First-principles data

r²SCAN gives substitutional Sb on the As site at the Pt(001)/GaAs(001) interface (0.78×10¹⁴ per cm²) (remark: an idealized interface; this method failed its lab check on Si and Ge) a segregation energy (from the interior of GaAs) of -0.21 eV and a shift of the electron barrier (doped less clean) of 0.08 eV.

HSE gives Hf in place of Ni at the interface of NiSi0.5Ge0.5(10-1) on Si0.5Ge0.5(111) (1.88×10¹⁴ per cm²) (remark: another sort of site lies lower; a lone dopant may differ; an idealized interface; the same calculation in r2SCAN failed its lab check) a segregation energy (from the interior of NiSi0.5Ge0.5) of -1.67 eV and a shift of the electron barrier (doped less clean) of 0.15 eV.

HSE gives Bi substituting for Ge or Si at the SiO₂/Si₀.₇₅Ge₀.₂₅(001) interface (1.66×10¹⁴ per cm²) (remark: the reference site may not be converged; an idealized interface; this method failed its lab check) a segregation energy (from the interior of Si0.75Ge0.25) of -0.01 eV.

r²SCAN predicts that Si in place of Ge at the interface of Y3Ge5(0001) on Ge(111) (1.2×10¹⁴ per cm²) (remark: an idealized interface; this method failed its lab check) has a segregation energy (from the interior of Ge) of -0.01 eV, a segregation energy (from the interior of Y3Ge5) of -0.02 eV and a partition energy (inside Y3Ge5 less inside Ge) of 0.00 eV.

r²SCAN predicts that B substituting for Si at the CoSi(001)/Si(001) interface (1.35×10¹⁴ per cm²) (remark: the contact is strongly strained; the reference site may not be converged; an idealized interface; this method failed its lab check) has a segregation energy (from the interior of Si) of -0.75 eV, a segregation energy (from the interior of CoSi) of -1.19 eV and a partition energy (inside CoSi less inside Si) of 0.44 eV.

r²SCAN gives C substituting for Si at the Si(001)/SiO₂ interface (graded model) (1.69×10¹⁴ per cm²) (remark: an idealized interface; this method failed its lab check) a segregation energy (from the interior of Si) of -0.68 eV and a potential step from the dopant (rise of SiO2's bands against Si's) of -0.03 eV.

r²SCAN predicts that Ga substituting for Si at the Pt₂Si(001)/Si(001) interface (0.84×10¹⁴ per cm²) (remark: another sort of site lies lower; the contact is strongly strained; an idealized interface; this method failed its lab check) has a segregation energy (from the interior of Si) of -0.61 eV and a segregation energy (from the interior of Pt2Si) of -0.56 eV.

r²SCAN gives Se in place of As at the interface of Au(001) on GaAs(001) (0.78×10¹⁴ per cm²) (remark: the reference site may not be converged; an idealized interface; this method failed its lab check on Si and Ge) a segregation energy (from the interior of GaAs) of -0.76 eV.

HSE gives interfacial nitrogen impurity on silicon lattice sites, Ti₅Si₃(0001) on Si(111) (1.95×10¹⁴ per cm²) (remark: another sort of site lies lower; the contact is strongly strained; the reference site may not be converged; a lone dopant may differ; an idealized interface; the same calculation in r2SCAN failed its lab check) a segregation energy (from the interior of Si) of -4.18 eV, a segregation energy (from the interior of Ti5Si3) of -4.00 eV and a partition energy (inside Ti5Si3 less inside Si) of -0.19 eV.

HSE predicts that P in place of Si at the interface of C54-TiSi2(010) on Si(001) (1.35×10¹⁴ per cm²) (remark: a nearly equal site gives another shift; the contact is strongly strained; the reference site may not be converged; an idealized interface; the same calculation in r2SCAN failed its lab check) has a segregation energy (from the interior of Si) of -1.03 eV, a segregation energy (from the interior of C54-TiSi2) of -0.16 eV and a partition energy (inside C54-TiSi2 less inside Si) of -0.87 eV.

HSE predicts that interfacial selenium impurity on silicon lattice sites, TiSi(101) on Si(001) (1.69×10¹⁴ per cm²) (remark: a nearly equal site gives another shift; an idealized interface; the same calculation in r2SCAN failed its lab check) has a segregation energy (from the interior of Si) of -1.59 eV, a segregation energy (from the interior of TiSi) of -0.70 eV, a partition energy (inside TiSi less inside Si) of -0.89 eV and a shift of the electron barrier (doped less clean) of -0.01 eV.

r²SCAN gives the Si₀.₅Ge₀.₅/Ge(001) heterojunction with an interfacial Ge or Si atom replaced by Al (1.55×10¹⁴ per cm²) (remark: the alloy is an ordered stand-in) a segregation energy (from the interior of Ge) of 0.03 eV, a segregation energy (from the interior of Si0.5Ge0.5) of -0.24 eV and a partition energy (inside Si0.5Ge0.5 less inside Ge) of 0.27 eV.

r²SCAN predicts that C in place of N at the interface of Pt(001) on GaN(0001) (1.42×10¹⁴ per cm²) (remark: the reference site may not be converged; an idealized interface; this method failed its lab check on Si and Ge) has a segregation energy (from the interior of GaN) of -0.72 eV.

r²SCAN predicts that Fe_Al, Fe_Ga or Fe_In at the In₀.₅Al₀.₅P/In₀.₅Ga₀.₅P(001) interface (1.55×10¹⁴ per cm²) has a segregation energy (from the interior of In0.5Ga0.5P) of 0.01 eV, a segregation energy (from the interior of In0.5Al0.5P) of -0.07 eV, a partition energy (inside In0.5Al0.5P less inside In0.5Ga0.5P) of 0.08 eV and a shift of the band offsets (In0.5Al0.5P less In0.5Ga0.5P) of 0.00 eV.

r²SCAN predicts that Er₃Si₅(112̄1)/Si(001) interface with interstitial F (1.69×10¹⁴ per cm²) (remark: a lone dopant may differ; an idealized interface; this method failed its lab check) has a segregation energy (from the interior of Si) of -2.87 eV, a segregation energy (from the interior of Er3Si5) of -0.63 eV, a partition energy (inside Er3Si5 less inside Si) of -2.24 eV and a shift of the electron barrier (doped less clean) of 0.02 eV.

HSE gives Te in place of Ge at the interface of GeO2 on Ge(001) (1.55×10¹⁴ per cm²) (remark: a lone dopant may differ; an idealized interface; this method failed its lab check) a segregation energy (from the interior of Ge) of -1.58 eV and a potential step from the dopant (rise of GeO2's bands against Ge's) of -0.09 eV.

HSE predicts that interfacial tellurium impurity on silicon lattice sites, Ti₅Si₃(101̄1) on Si(001) (1.69×10¹⁴ per cm²) (remark: the contact is strongly strained; a lone dopant may differ; an idealized interface; the same calculation in r2SCAN failed its lab check) has a segregation energy (from the interior of Si) of -1.49 eV and a segregation energy (from the interior of Ti5Si3) of -0.63 eV.